First-principles data

At the Boltzmann equation in PET-MAD, on a structure that the potential relaxed and DFT didn't level, tetragonal titanium(IV) oxide (TiO$_2$) (I4$_1$/amd, tetragonal) (temperature: 300) shows a share of the lattice thermal conductivity that is tunnelling between modes at 300 K by the Boltzmann equation in a learned potential of 9.46 %, a share of the heat-carrying phonons' scattering that is by four-phonon collisions at 300 K by the Boltzmann equation in a learned potential of 14.6 %, a free path beyond which half of the heat is carried at 300 K by the Boltzmann equation in a learned potential of 5.5 nm, a lattice thermal conductivity along a at 300 K by the Boltzmann equation in a learned potential of 9.99 W/(m K), a lattice thermal conductivity along b at 300 K by the Boltzmann equation in a learned potential of 9.99 W/(m K) and a lattice thermal conductivity along c at 300 K by the Boltzmann equation in a learned potential of 4.79 W/(m K). Measurements on TiO2 (rutile, P42/mnm) find a thermal conductivity of 8.79 W/(m K) (single crystal, in the basal plane, 291 K) and a thermal conductivity of 12.85 W/(m K) (single crystal, along c, 300 K).